r2SCAN with HSE06 band edges run on ilmenite-type CuVO3 (R-3), fluorine at the oxygen position (remark: further charges may be stable) finished: unpaired electron number in the q = +1 state = 0.00, unpaired electron number in the q = 0 state = 1
r²SCAN run on monoclinic Nb6C5, (131)-oriented surface finished: surface energy per unit area = 1.90 J/m²
r²SCAN run on cubic Cr3Ni (Pm-3n) finished: lattice parameter along the a axis = 4.459 Å
r²SCAN run on tetragonal Ba2Pt4In3Sn (P-4m2) finished: 5p orbital population per In atom (occupied states) = 2.1, mean energy of the filled indium 5p states measured from the Fermi level = -2.98 eV, 5s orbital population per Sn atom (occupied states) = 1.5, mean energy of the filled tin 5s states measured from the Fermi level = -7.36 eV, 5p orbital population per Sn atom (occupied states) = 2.8, mean energy of the filled tin 5p states measured from the Fermi level = -2.96 eV
r²SCAN run on tetragonal ordered Ir2Ge0.5Si0.5 (P4mm) finished: ρλ figure of merit for c-axis transport = 12.25 10⁻¹⁶ Ω m²
HSE06+SOC run on hexagonal CaZnGe (P63/mmc), electrons finished: maximum power factor divided by relaxation time at 300 K = 32 ×10¹⁰ W/(m K² s), maximum power factor divided by relaxation time at 600 K = 89 ×10¹⁰ W/(m K² s), maximum power factor divided by relaxation time at 900 K = 120 ×10¹⁰ W/(m K² s)
GFN1-xTB (tight binding) run on rhombohedral B2PAs (R3m), +1.2% biaxial strain parallel to (10-10) finished: atomic volume = 12.8 A^3/atom
HSE06 run on monoclinic CsCuTe (C2/m) finished: calculated smallest direct gap = 1.68 eV, calculated band gap with SOC = 1.62 eV, calculated direct gap E_g,dir with spin-orbit coupling included = 1.62 eV
r²SCAN run on tetragonal SrAu2O4 (I41/a), at a temperature of 600 K finished: lattice contribution to the thermal conductivity = 6.9 W m⁻¹ K⁻¹, phonon thermal conductivity of the isotopically pure crystal = 6.9 W m⁻¹ K⁻¹, lattice thermal conductivity at a crystallite size of 100 nm = 4.7 W m⁻¹ K⁻¹, lattice heat diffusivity = 2.5 mm²/s, C_V per unit volume = 2.76 MJ/(m³ K), heat-capacity-weighted anharmonic phonon linewidth as a percentage of frequency = 2.1
HSE06 run on MoPbO2 (C2/m) finished: N(E) within ~0.4 eV of E_F = 0.322 states/eV per atom, largest local magnetic moment (spin contribution) = 1.890 μ_B
r2SCAN with HSE06 band edges run on Cu2ZnSnS4 (Pmn21), F on S's site, site 2a at 0 0.32 0.87 (remark: further charges may be stable) finished: charge-state transition level (+/-) referenced to the VBM = 0.76 eV, charge-state transition level (+/-) under the CBM = 0.46 eV
r2SCAN+U+rVV10 run on monoclinic CsNiFe2Cl8 (C2/m) finished: V_zz at the Cs nucleus = -7.06 ×10²¹ V/m², EFG asymmetry parameter η at the Cs site = 0.77, absolute value of eQV_zz/h at the cesium nucleus = 0.586 MHz, highest zero-field quadrupole resonance frequency of the Cs nuclei = 0.117 MHz, V_zz at the Ni nucleus = -1.58 ×10²¹ V/m², EFG asymmetry parameter η at the Ni site = 0.21
r2SCAN+rVV10 run on monoclinic NaTl2GaI4 (P2/m) finished: atomic volume = 37.7 A^3/atom
r²SCAN run on orthorhombic YMoN2 (Pnma) finished: K_0 = 225 GPa
r²SCAN run on TaPd2Pt4 (C2/m) finished: unscreened Drude plasma frequency ħω_p = 3.56 eV, minimum Drude plasma frequency over polarization directions = 2.82 eV, −Re(ε)/Im(ε) at a wavelength of 633 nm = 0.14, fraction of incident sunlight absorbed by an opaque specimen = 35 %, visible light transmission (VLT) through a 10 nm film = 16 %, energy width ΔE of the hyperbolic window = 0.00 eV
r²SCAN run on Ce3Si2 (P4/mbm) finished: 5d-projected local density of states at the Fermi level per eV per cerium atom = 0.61, 4f-projected local density of states at the Fermi level per eV per cerium atom = 1.17, 3p-projected local density of states at the Fermi level per eV per silicon atom = 0.12